First-principles data

When Ba2Ru2Ge2C (C2/m) is calculated with r2SCAN meta-GGA, the elastic constant (C11) is 149 GPa, the elastic constant (C12) is 35.6 GPa, the elastic constant (C13) is 33.2 GPa, the elastic constant (C22) is 119 GPa, the elastic constant (C23) is 39.5 GPa and the elastic constant (C33) is 77.2 GPa.
We ran r2SCAN meta-GGA on SnTiCa₂Si₂O₁₀ (P-1) and found that its elastic constant (C11) is 227 GPa, its elastic constant (C12) is 93.1 GPa, its elastic constant (C13) is 93.1 GPa, its elastic constant (C22) is 247 GPa, its elastic constant (C23) is 76.3 GPa and its elastic constant (C33) is 224 GPa.
We ran r2SCAN meta-GGA on Cu2GaSeS2 (Cc) and found that its elastic constant (C44) is 19.5 GPa, its elastic constant (C55) is 26.8 GPa, its elastic constant (C66) is 33.8 GPa, its elastic constant (C15) is 11.7 GPa, its elastic constant (C25) is -11.5 GPa and its elastic constant (C35) is 0.4 GPa.
When C₇H₅ClN₂O₂ (P-1) is calculated with r²SCAN+rVV10, the elastic constant (C11) is 26.0 GPa, the elastic constant (C12) is 12.9 GPa, the elastic constant (C13) is 7.4 GPa, the elastic constant (C22) is 14.9 GPa, the elastic constant (C23) is 3.8 GPa and the elastic constant (C33) is 27.4 GPa.
We ran r2SCAN meta-GGA on ZnTeF₆ (R-3) and found that its elastic constant (C11) is 38.4 GPa, its elastic constant (C12) is -7.0 GPa, its elastic constant (C13) is 20.1 GPa, its elastic constant (C33) is 65.1 GPa, its elastic constant (C44) is 34.1 GPa and its elastic constant (C14) is -15.6 GPa.
We ran r2SCAN meta-GGA on Ba2LuIrO6 (Fm-3m) and found that its elastic constant (C11) is 308 GPa, its elastic constant (C12) is 83.5 GPa and its elastic constant (C44) is 70.9 GPa.
We ran r2SCAN meta-GGA on K4Mo2O6S2·3H2O (C2/c) and found that its elastic constant (C46) is 0.4 GPa.
When SnTi₂S₄ (C2/m) is calculated with r2SCAN meta-GGA, the elastic constant (C11) is 103 GPa, the elastic constant (C12) is 30.3 GPa, the elastic constant (C13) is 27.3 GPa, the elastic constant (C22) is 136 GPa, the elastic constant (C23) is 33.2 GPa and the elastic constant (C33) is 104 GPa.
When GaPtNb (P6₃/mmc) is calculated with r2SCAN meta-GGA, the elastic constant (C11) is 344 GPa, the elastic constant (C12) is 160 GPa, the elastic constant (C13) is 146 GPa, the elastic constant (C33) is 265 GPa and the elastic constant (C44) is 47.9 GPa.
We ran r2SCAN meta-GGA on MoZnCa₂O₆ (P2₁/c) and found that its elastic constant (C46) is 2.3 GPa.
We ran r2SCAN meta-GGA on Al₈W₂V (C2/m) and found that its elastic constant (C11) is 291 GPa, its elastic constant (C12) is 91.9 GPa, its elastic constant (C13) is 40.4 GPa, its elastic constant (C22) is 251 GPa, its elastic constant (C23) is 125 GPa and its elastic constant (C33) is 240 GPa.
We ran r2SCAN meta-GGA on TiPdO₄ (Cmmm) and found that its elastic constant (C44) is 141 GPa, its elastic constant (C55) is 92.6 GPa and its elastic constant (C66) is 14.0 GPa.
When Er3Cu4Sn4 (C2/m) is calculated with r2SCAN meta-GGA, the elastic constant (C44) is 64.6 GPa, the elastic constant (C55) is 48.8 GPa, the elastic constant (C66) is 50.2 GPa, the elastic constant (C15) is 8.7 GPa, the elastic constant (C25) is 3.4 GPa and the elastic constant (C35) is -2.2 GPa.
We ran r²SCAN+rVV10 on MgGaAlTeSe3 (P1) and found that its elastic constant (C44) is 31.3 GPa, its elastic constant (C55) is 31.6 GPa, its elastic constant (C66) is 25.6 GPa, its elastic constant (C14) is 1.2 GPa, its elastic constant (C15) is -3.4 GPa and its elastic constant (C16) is 3.2 GPa.
We ran r2SCAN meta-GGA on Ti4Nb3Pd (Pmmm) and found that its elastic constant (C11) is 164 GPa, its elastic constant (C12) is 121 GPa, its elastic constant (C13) is 112 GPa, its elastic constant (C22) is 165 GPa, its elastic constant (C23) is 118 GPa and its elastic constant (C33) is 181 GPa.
When Mo₂Cu₃O₁₀ (P2₁/c) is calculated with r2SCAN meta-GGA, the elastic constant (C44) is 25.4 GPa, the elastic constant (C55) is 35.6 GPa, the elastic constant (C66) is 28.1 GPa, the elastic constant (C15) is 5.6 GPa, the elastic constant (C25) is -0.8 GPa and the elastic constant (C35) is 14.7 GPa.